Ga3Ni4Mn (R-3m, #166); r2SCAN meta-GGA (remark: metallic, and in good metals electrons carry most of the heat); K/μ: 3.21; longitudinal sound velocity vL: 5.27 km/s; sound velocity vT (shear mode): 2.47 km/s; mean acoustic wave velocity: 2.78 km/s; θ_Debye: 362 K; lower limit of lattice thermal conductivity: 1.1 W/(m K)
ZrNbC2 (P4/mmm); r2SCAN meta-GGA (remark: metallic, and in good metals electrons carry most of the heat); K/μ: 1.37; longitudinal sound velocity vL: 8.63 km/s; sound velocity vT (shear mode): 5.25 km/s; mean acoustic wave velocity: 5.80 km/s; θ_Debye: 752 K; lower limit of lattice thermal conductivity: 2.0 W/(m K)
F-type Sm2Si2O7; r2SCAN meta-GGA; K/μ: 2.17; longitudinal sound velocity vL: 5.32 km/s; sound velocity vT (shear mode): 2.84 km/s; mean acoustic wave velocity: 3.17 km/s; θ_Debye: 397 K; lower limit of lattice thermal conductivity: 1.1 W/(m K)
In2CdGeAs4 (I-42m, #121); r2SCAN+rVV10; K/μ: 2.09; longitudinal sound velocity vL: 4.26 km/s; sound velocity vT (shear mode): 2.30 km/s; mean acoustic wave velocity: 2.57 km/s; θ_Debye: 257 K; lower limit of lattice thermal conductivity: 0.55 W/(m K)
IrCaP (P2_13, #198); r2SCAN meta-GGA (remark: metallic, and in good metals electrons carry most of the heat); K/μ: 3.81; longitudinal sound velocity vL: 4.54 km/s; sound velocity vT (shear mode): 2.00 km/s; mean acoustic wave velocity: 2.26 km/s; θ_Debye: 249 K; lower limit of lattice thermal conductivity: 0.65 W/(m K)
SnCuAg2Se4 (I-4, #82); r2SCAN+rVV10 (remark: metallic, and in good metals electrons carry most of the heat); K/μ: 5.00; longitudinal sound velocity vL: 3.58 km/s; sound velocity vT (shear mode): 1.42 km/s; mean acoustic wave velocity: 1.61 km/s; θ_Debye: 164 K; lower limit of lattice thermal conductivity: 0.42 W/(m K)
TiCrSi4 (P2); r2SCAN meta-GGA (remark: metallic, and in good metals electrons carry most of the heat); K/μ: 1.12; longitudinal sound velocity vL: 8.76 km/s; sound velocity vT (shear mode): 5.60 km/s; mean acoustic wave velocity: 6.15 km/s; θ_Debye: 782 K; lower limit of lattice thermal conductivity: 2.0 W/(m K)
α-SrSiO3; r2SCAN meta-GGA; K/μ: 1.80; longitudinal sound velocity vL: 6.18 km/s; sound velocity vT (shear mode): 3.49 km/s; mean acoustic wave velocity: 3.89 km/s; θ_Debye: 470 K; lower limit of lattice thermal conductivity: 1.2 W/(m K)
Bi2MoSc6 (P-62m, #189); r2SCAN meta-GGA (remark: metallic, and in good metals electrons carry most of the heat); K/μ: 1.60; longitudinal sound velocity vL: 4.59 km/s; sound velocity vT (shear mode): 2.68 km/s; mean acoustic wave velocity: 2.97 km/s; θ_Debye: 308 K; lower limit of lattice thermal conductivity: 0.67 W/(m K)
In4Pt2Gd5 (Pbam, #55); r2SCAN meta-GGA (remark: metallic, and in good metals electrons carry most of the heat); K/μ: 2.03; longitudinal sound velocity vL: 3.49 km/s; sound velocity vT (shear mode): 1.91 km/s; mean acoustic wave velocity: 2.13 km/s; θ_Debye: 217 K; lower limit of lattice thermal conductivity: 0.48 W/(m K)
Ga2PdNi3La2 (P3m1, #156); r2SCAN meta-GGA (remark: metallic, and in good metals electrons carry most of the heat); K/μ: 2.79; longitudinal sound velocity vL: 4.16 km/s; sound velocity vT (shear mode): 2.05 km/s; mean acoustic wave velocity: 2.30 km/s; θ_Debye: 257 K; lower limit of lattice thermal conductivity: 0.65 W/(m K)
Pt4Pd4Fe (I4/mmm, #139); r2SCAN meta-GGA (remark: metallic, and in good metals electrons carry most of the heat); K/μ: 2.83; longitudinal sound velocity vL: 4.53 km/s; sound velocity vT (shear mode): 2.22 km/s; mean acoustic wave velocity: 2.49 km/s; θ_Debye: 302 K; lower limit of lattice thermal conductivity: 0.83 W/(m K)
Zn4ScBa (P6/mmm, #191); r2SCAN meta-GGA (remark: metallic, and in good metals electrons carry most of the heat); K/μ: 2.34; longitudinal sound velocity vL: 3.92 km/s; sound velocity vT (shear mode): 2.04 km/s; mean acoustic wave velocity: 2.29 km/s; θ_Debye: 242 K; lower limit of lattice thermal conductivity: 0.56 W/(m K)
CoTaTi (Fmmm, #69); r2SCAN meta-GGA (remark: metallic, and in good metals electrons carry most of the heat); K/μ: 4.16; longitudinal sound velocity vL: 4.78 km/s; sound velocity vT (shear mode): 2.04 km/s; mean acoustic wave velocity: 2.31 km/s; θ_Debye: 279 K; lower limit of lattice thermal conductivity: 0.81 W/(m K)
CrP3O9 (P2_1/c, #14); r2SCAN+U; K/μ: 1.33; longitudinal sound velocity vL: 6.63 km/s; sound velocity vT (shear mode): 4.06 km/s; mean acoustic wave velocity: 4.49 km/s; θ_Debye: 545 K; lower limit of lattice thermal conductivity: 1.4 W/(m K)
C12H12AgN3O3S (P-1, #2); r2SCAN+rVV10; K/μ: 2.53; longitudinal sound velocity vL: 3.28 km/s; sound velocity vT (shear mode): 1.67 km/s; mean acoustic wave velocity: 1.87 km/s; θ_Debye: 258 K; lower limit of lattice thermal conductivity: 0.79 W/(m K)
Ni2Mg3Si (Fd-3m, #227); r2SCAN meta-GGA (remark: metallic, and in good metals electrons carry most of the heat); K/μ: 1.41; longitudinal sound velocity vL: 6.83 km/s; sound velocity vT (shear mode): 4.12 km/s; mean acoustic wave velocity: 4.56 km/s; θ_Debye: 553 K; lower limit of lattice thermal conductivity: 1.4 W/(m K)
Sc2GaS4 (Fd-3m); r2SCAN meta-GGA (remark: metallic, and in good metals electrons carry most of the heat); K/μ: 2.10; longitudinal sound velocity vL: 6.10 km/s; sound velocity vT (shear mode): 3.29 km/s; mean acoustic wave velocity: 3.67 km/s; θ_Debye: 399 K; lower limit of lattice thermal conductivity: 0.94 W/(m K)
Sr3Si2B6O16 (P-1, #2); r2SCAN meta-GGA; K/μ: 1.69; longitudinal sound velocity vL: 6.75 km/s; sound velocity vT (shear mode): 3.89 km/s; mean acoustic wave velocity: 4.32 km/s; θ_Debye: 585 K; lower limit of lattice thermal conductivity: 1.7 W/(m K)
Pd3Ca2O8 (C2/m, #12); r2SCAN meta-GGA; K/μ: 2.74; longitudinal sound velocity vL: 6.01 km/s; sound velocity vT (shear mode): 2.98 km/s; mean acoustic wave velocity: 3.34 km/s; θ_Debye: 426 K; lower limit of lattice thermal conductivity: 1.2 W/(m K)
Pd7Ni2Ca3 (R-3m, #166); r2SCAN meta-GGA (remark: metallic, and in good metals electrons carry most of the heat); K/μ: 2.61; longitudinal sound velocity vL: 4.66 km/s; sound velocity vT (shear mode): 2.35 km/s; mean acoustic wave velocity: 2.63 km/s; θ_Debye: 301 K; lower limit of lattice thermal conductivity: 0.77 W/(m K)
UK2GeO6 (P4_2/m, #84); r2SCAN meta-GGA; K/μ: 2.15; longitudinal sound velocity vL: 4.57 km/s; sound velocity vT (shear mode): 2.45 km/s; mean acoustic wave velocity: 2.74 km/s; θ_Debye: 322 K; lower limit of lattice thermal conductivity: 0.82 W/(m K)
CrTi3Sb2P6O24 (P1, #1); r2SCAN+U; K/μ: 0.98; longitudinal sound velocity vL: 5.66 km/s; sound velocity vT (shear mode): 3.72 km/s; mean acoustic wave velocity: 4.07 km/s; θ_Debye: 515 K; lower limit of lattice thermal conductivity: 1.3 W/(m K)
AuCoCa2N (P4/mmm, #123); r2SCAN meta-GGA (remark: metallic, and in good metals electrons carry most of the heat); K/μ: 1.83; longitudinal sound velocity vL: 4.70 km/s; sound velocity vT (shear mode): 2.64 km/s; mean acoustic wave velocity: 2.94 km/s; θ_Debye: 335 K; lower limit of lattice thermal conductivity: 0.81 W/(m K)
EuBS3O12 (C2/c); r2SCAN meta-GGA; K/μ: 1.62; longitudinal sound velocity vL: 5.16 km/s; sound velocity vT (shear mode): 3.00 km/s; mean acoustic wave velocity: 3.33 km/s; θ_Debye: 423 K; lower limit of lattice thermal conductivity: 1.1 W/(m K)
Pd3RhLa4 (Pmm2, #25); r2SCAN meta-GGA (remark: metallic, and in good metals electrons carry most of the heat); K/μ: 3.83; longitudinal sound velocity vL: 3.49 km/s; sound velocity vT (shear mode): 1.54 km/s; mean acoustic wave velocity: 1.73 km/s; θ_Debye: 176 K; lower limit of lattice thermal conductivity: 0.43 W/(m K)
Ag3LaSe3 (R-3, #148); r2SCAN+rVV10; K/μ: 2.42; longitudinal sound velocity vL: 3.32 km/s; sound velocity vT (shear mode): 1.71 km/s; mean acoustic wave velocity: 1.92 km/s; θ_Debye: 197 K; lower limit of lattice thermal conductivity: 0.44 W/(m K)
In2SrBa2 (C2/m, #12); r2SCAN meta-GGA (remark: metallic, and in good metals electrons carry most of the heat); K/μ: 2.66; longitudinal sound velocity vL: 2.53 km/s; sound velocity vT (shear mode): 1.27 km/s; mean acoustic wave velocity: 1.42 km/s; θ_Debye: 123 K; lower limit of lattice thermal conductivity: 0.24 W/(m K)
Nb14S5 (Pnma, #62); r2SCAN meta-GGA (remark: metallic, and in good metals electrons carry most of the heat); K/μ: 2.22; longitudinal sound velocity vL: 6.36 km/s; sound velocity vT (shear mode): 3.37 km/s; mean acoustic wave velocity: 3.77 km/s; θ_Debye: 441 K; lower limit of lattice thermal conductivity: 1.1 W/(m K)
Ga2InN3 (Cmc2_1, #36); r2SCAN meta-GGA; K/μ: 1.95; longitudinal sound velocity vL: 6.76 km/s; sound velocity vT (shear mode): 3.73 km/s; mean acoustic wave velocity: 4.16 km/s; θ_Debye: 532 K; lower limit of lattice thermal conductivity: 1.5 W/(m K)
ZnPt6Ba2B (R-3m, #166); r2SCAN meta-GGA (remark: metallic, and in good metals electrons carry most of the heat); K/μ: 5.20; longitudinal sound velocity vL: 2.92 km/s; sound velocity vT (shear mode): 1.14 km/s; mean acoustic wave velocity: 1.29 km/s; θ_Debye: 143 K; lower limit of lattice thermal conductivity: 0.40 W/(m K)
Mg3ScLa4 (P4/mmm, #123); r2SCAN meta-GGA (remark: metallic, and in good metals electrons carry most of the heat); K/μ: 1.66; longitudinal sound velocity vL: 3.76 km/s; sound velocity vT (shear mode): 2.17 km/s; mean acoustic wave velocity: 2.41 km/s; θ_Debye: 227 K; lower limit of lattice thermal conductivity: 0.45 W/(m K)